r2SCAN+rVV10 run on C5H4AgF3N2O3S [C2/c] finished: 4d orbital population per Ag atom (occupied states) = 9.8, occupied Ag 4d band center relative to the valence band maximum = -2.37 eV, 2p orbital population per C atom (occupied states) = 2.3, occupied C 2p band center relative to the valence band maximum = -6.21 eV, 2p orbital population per O atom (occupied states) = 4.8, occupied O 2p band center relative to the valence band maximum = -4.19 eV
r2SCAN meta-GGA run on Pd8AgBi2 [Immm] finished: 4d orbital population per Pd atom (occupied states) = 9.4, Pd 4d-band center vs. EF (occupied states) = -2.51 eV, 4d orbital population per Ag atom (occupied states) = 9.8, Ag 4d-band center vs. EF (occupied states) = -4.24 eV, 6s orbital population per Bi atom (occupied states) = 1.7, Bi 6s-band center vs. EF (occupied states) = -11.47 eV
r2SCAN+rVV10 run on NaYHgCl6 [P-31c] finished: 4d orbital population per Y atom (occupied states) = 1.6, 5d orbital population per Hg atom (occupied states) = 10, occupied Hg 5d band center relative to the valence band maximum = -4.91 eV, 3p orbital population per Cl atom (occupied states) = 5.5, occupied Cl 3p band center relative to the valence band maximum = -1.37 eV
r2SCAN+U run on MgNiNpO6 [C2/c] finished: 2p orbital population per O atom (occupied states) = 4.7, occupied O 2p band center relative to the valence band maximum = -2.69 eV